With BEEF-vdW, we obtain for the sodium titanium oxide Na₂Ti₃O₇ (space group P2₁/m) a unit cell volume (Z = 2) of 299.8 Å³ and a volume per atom of 12.49 Å³.